Calculations on NdAlGe2 (P-3m1) with HSE12 (remark: doubtful: it relaxed to a cell whose proportions differ from the given one's by over 8%) yield a unit cell volume of 185.4 Å³, a number of atoms in the cell of 8 and a volume per atom of 23.17 Å³.

Calculations on Ga3P2As (I-4m2) with DFT-PBEsol yield a unit cell volume of 250.9 Å³ and a number of formula units Z of 2.

Calculations on CoNiSi4 (R-3m) with SevenNet-0 (machine-learned potential) yield a cell volume (hexagonal axes) of 235.9 Å³ and a number of formula units Z of 3.

With DFT (r2SCAN), we obtain for Hf3Nb3Ir2 (Pmm2) a volume of the unit cell of 144.1 Å³ and a number of formula units Z of 1.

Calculations on Rb3SbBr6 (Fm-3m) with DFT (r2SCAN) yield a unit cell volume of 1718 Å³ and a number of formula units Z of 4.

With optB86b-vdW, we obtain for Ga2GeSi2Te3 (P-3m1) a volume of the unit cell (Z = 2) of 435.8 Å³.

Calculations on the scandium iron aluminum boride Sc2Fe5AlB2 (P4/mbm) with DFT (r2SCAN) yield a cell volume V of 238.8 Å³, a number of formula units Z of 2 and a volume per atom of 11.94 Å³.

With DFT-PBEsol, we obtain for Cu6Ga (R-3m) a unit cell volume (hexagonal axes) of 247.5 Å³, a number of formula units Z of 3 and a volume per atom of 11.79 Å³.

With DFT (r2SCAN), we obtain for Li3Cu(SO4)2·2H2O (P1) a conventional cell volume of 207.0 Å³ and a number of formula units Z of 1.

Calculations on intermetallic Th2Pd2In (P4/mbm) with DFT (r2SCAN) yield a unit cell volume of 240.4 Å³ and a number of formula units Z of 2.

Calculations on NaPd (P-6m2) with DFT (r2SCAN) yield a unit cell volume of 34.28 Å³, a number of formula units Z of 1 and a volume per atom of 17.14 Å³.

With r2SCAN+rVV10, we obtain for the potassium indium tin bromide KIn2Sn2Br7 (Imm2) a volume of the unit cell of 878.6 Å³, a number of formula units Z of 2 and a volume per atom of 36.61 Å³.